| Formula | Space group | Method | Result |
|---|---|---|---|
| Pt$_2$CaBa$_3$O$_9$ | C2/c, monoclinic | DFT (r2SCAN) | states at the Fermi level 0.44 per eV per atom |
| TaWMo2C4 | Pmm2 | HSE12s+SOC | density of states within about 0.2 eV of the Fermi level 0.324 states/eV per atom |
| Nb$_5$S$_8$ | P312, trigonal | r2SCAN+rVV10 | volume 18 Å³ per atom |
| BiCuCo | F$\bar{4}$3m, cubic | r2SCAN+rVV10 | calculated band gap 0.0 eV |